Calculated properties

Calculations on Ca2V3O8 (C2/m) with r2SCAN+U yield a lowest optical phonon frequency of 153 cm-1.